DFT results

## trigonal Mg$_2$LaAs$_2$ [P$\bar{3}$m1, trigonal]
HSE06 hybrid DFT results
density of states within about 0.2 eV of the Fermi level: 0.300 states/eV per atom
shear modulus (Hill average): 41.24 GPa
Young's modulus (Hill average): 102.4 GPa
elastic constant C11: 115.0 GPa
elastic constant C12: 40.71 GPa
elastic constant C13: 43.35 GPa

## SrSe(100) covered by Mo(100), fit 2
r2SCAN+rVV10 results
shortest distance across: 2.67 Å
interface dipole: 1.64 eV